MACE-MPA-0 (machine-learned potential) gives GaScO3 (space group R3m) a volume of the unit cell (hexagonal axes, 15 atoms) of 179.4 Å³ and a volume per atom of 11.96 Å³. r²SCAN+rVV10 predicts that C12H4Cl8CrN2 (space group C2/c) has a volume of the unit cell of 1712 Å³ and a number of formula units Z of 4. DFT (LDA) gives ZnRbP (space group P4/nmm) a volume of the unit cell (Z = 2) of 134.1 Å³. HSEsol predicts that Na2KSb (space group Fm-3m) has a volume of the unit cell of 449.4 Å³, a number of formula units Z of 4 and a volume per atom of 28.09 Å³. DFT (r2SCAN) gives Al4GaP2As3 (space group R3m) a volume of the unit cell (hexagonal axes) of 656.6 Å³ and a number of formula units Z of 3. r²SCAN+SOC predicts that La2YLuPSbBi2 (space group Pm) has a volume of the unit cell (8 atoms) of 247.7 Å³ and a volume per atom of 30.96 Å³. hybrid DFT (HSE06) gives AuAgNa2Se2 (space group P-6m2) a volume of the unit cell of 138.8 Å³ and a number of atoms in the cell of 6. PET-OMAD-S (machine-learned potential) gives In2Hf6N (space group P-3m1) a volume of the unit cell of 171.0 Å³ and a number of atoms in the cell of 9. DFT (r2SCAN) predicts that ordered Zr0.6Ti0.4N (space group I4/mmm) has a volume of the unit cell (20 atoms) of 223.5 Å³. DFT (PBE) gives SnSiO4 (space group F-43m) a volume of the unit cell of 549.0 Å³ and a number of formula units Z of 4. WC gives SnC (space group P6_3mc) a volume of the unit cell (8 atoms) of 130.9 Å³. r²SCAN+rVV10+SOC predicts that PdCaSi2Ge (space group I4mm) has a volume of the unit cell of 181.8 Å³ and a number of formula units Z of 2. DFT (PBEsol) gives Na2ScBiSb (space group P4/nmm) a volume of the unit cell (10 atoms) of 302.6 Å³ and a volume per atom of 30.26 Å³. DFT (PBE) gives K8Ni2Se2Cl7 (space group I4/mmm) a volume of the unit cell of 997.5 Å³ and a number of atoms in the cell of 38. r²SCAN+rVV10 gives AlMgAsSe (space group R3m) a volume of the unit cell (hexagonal axes) of 291.2 Å³ and a number of formula units Z of 3. DFT (r2SCAN) predicts that AlNb4C2 (space group P6_3/mmc) has a volume of the unit cell of 201.0 Å³ and a number of formula units Z of 2. PET-OMat-S (machine-learned potential) gives Ni2CoAg (space group Imm2) a volume of the unit cell (Z = 2) of 100.6 Å³. PET-OMat-S (machine-learned potential) gives RuIr2 (space group Amm2) a volume of the unit cell (Z = 4) of 171.4 Å³. BEEF-vdW predicts that ZrBrCl (space group R3m) has a volume of the unit cell (hexagonal axes, Z = 3) of 224.0 Å³ and a volume per atom of 24.89 Å³. DFT (LDA) gives ordered Ta0.5Nb0.5WS4 (space group Cmmm) a volume of the unit cell (24 atoms) of 449.5 Å³ and a volume per atom of 18.73 Å³. rVV10 gives Ge3InGaTe6 (space group R3m) a volume of the unit cell (hexagonal axes) of 982.8 Å³ and a number of atoms in the cell of 33. MACE-MPA-0 (machine-learned potential) predicts that ZnBa3P2S (space group P4/mmm) has a volume of the unit cell (7 atoms) of 236.7 Å³. DFT (PBE) gives NbTaC2 (space group Pmma) a volume of the unit cell of 89.67 Å³ and a number of formula units Z of 2. DFT (PBEsol) gives Pt3Co5Ge4 (space group Pm) a volume of the unit cell (Z = 1) of 152.6 Å³.